Compound, Space group, Case, Theory, Displacement of surface nickel atoms away from the middle of the slab [angstrom], Displacement of surface silicon atoms away from the middle of the slab [angstrom]
Nb4NiSi, P4/mcc, "(001) surface, ending in half a plane of NiSi over 4 Nb", DFT-r2SCAN, -0.08, -0.11